We ran DFT-r2SCAN on Cu2GaInS4 in I-42m and found that its conventional cell volume is 317.3 Å³ and its number of atoms in the cell is 16.
We ran rev-vdW-DF2 on Mo2SeTe3 in P3m1 and found that its volume of the conventional unit cell is 150.0 Å³ and its number of formula units Z is 1.